Simulation summary

Compound & Symmetry & Functional & Remark & DFT-RPBE ΔΔE_ads(C − O) [eV] \\
\hline
ordered Hf$_{0.5}$Zr$_{0.5}$W$_{2}$ & F$\bar{4}$3m & RPBE & +2.67 eV on another face & 3.25 \\